GGA-PBE gives Co2IrTa (space group P4/mmm, no. 123) an E_f of -0.4 eV/atom. r2SCAN+U predicts that Co2O3 (space group P-1, no. 2) has an E_f of -1.1 eV/atom.